| crystal | space group | theory | magnetic moment [μB/atom] | measured |
|---|---|---|---|---|
| orthorhombic LaFeO3 | Pnma | HSE06 | 0.00 | saturation moment per atom = 0.0088 μB (orthorhombic perovskite, single crystal, in a saturating field, weak ferromagnetic moment of canted antiferromagnet, bulk) |
| MgZrCu | I4mm | r2SCAN | 0.27 | - |